Simulation summary

| Compound | Symmetry | Theory | Zero-frequency birefringence at the independent-particle level | Long-wavelength refractive index (IPA) |
|---|---|---|---|---|
| MgGe$_2$O$_5$ | Pbam, #55 | r2SCAN with independent particles and HSE06's gap, at long wavelengths | 0.041 | 1.82 |
| Ga$_4$ZnSe$_5$ | Cmcm, #63 | r2SCAN with independent particles and HSE06's gap, at long wavelengths | 0.019 | 2.66 |